Calculated properties

triclinic Pd$_{2}$FeNa$_{3}$O$_{6}$ (P-1, no. 2) by r²SCAN+U -> E$_{hull}$ 79 meV per atom, calculated density 5.39 g cm⁻³